DFT results

orthorhombic SnHfO₄ (Pmn2₁, no. 31), temperature: 300, grain: 20, mass of: Sn, mass: 178.5
functional: Boltzmann equation in r2SCAN, with Sn's mass set to 178.5
average lattice thermal conductivity at 300 K for a grain size of 20 nm (BTE, r2SCAN, atomic mass of one element modified): 8.11 W/(m·K)